Computed values

Cu2GeSeTe2 [Imm2] was studied in r2SCAN meta-GGA, where its cell volume equals 300.3 Å³, its number of atoms in the cell equals 12 and its volume per atom equals 25.02 Å³.